First-principles data

protoenstatite (magnesium metasilicate), T = 600 K by r2SCAN -> median mean free path (MFP) of heat-conducting phonons 3.6 nm, median group velocity of heat-carrying phonons 3.8 km/s, median relaxation time of heat-carrying phonons 0.98 ps
Sr3LaNb3O12 (R3), T = 300 K by r2SCAN -> median mean free path (MFP) of heat-conducting phonons 31 nm, median group velocity of heat-carrying phonons 3.2 km/s, median relaxation time of heat-carrying phonons 6.3 ps